- LiZn3Sc8Ni4 in I4/mmm: PBEsol+DMFT electronic heat capacity coefficient γ 24.10 mJ/(mol K²)
- Ca9Ge3N2 in P-3m1, #164: r²SCAN energy above hull 1 meV/atom, cohesive energy 3.67 eV/atom, states at Fermi level 0.45 per eV per atom, unenhanced Sommerfeld coefficient 14.8 mJ/(mol K²), density 3.02 g/cm³
- a-As–Te–S (8 at.% As, 60 at.% Te and 32 at.% S): r2SCAN+rVV10 (remark: a learned potential made the glass) vibrational entropy at 300 K 5.39 k_B per atom, zero-point energy 24.5 meV/atom
- RuWV4 in P4/mmm, #123: r²SCAN energy above hull 15 meV/atom, cohesive energy 5.74 eV/atom, states at Fermi level 0.55 per eV per atom, unenhanced Sommerfeld coefficient 7.74 mJ/(mol K²), density 9.94 g/cm³, formation energy with spin-orbit coupling -0.243 eV/atom